DFT results

Q: What does r²SCAN give for MgHfZn<sub>11</sub> intermetallic (C2/m)?
A: The energy above the ground-state hull is 68 meV atom⁻¹, the cohesive energy is 1.94 eV atom⁻¹, the density of states at the Fermi energy is 0.22 per eV per atom, the bare electronic specific heat coefficient γ is 6.9 mJ/(mol K²), the crystal density is 7.87 g/cm^3 and the formation enthalpy with spin-orbit coupling is -0.075 eV atom⁻¹.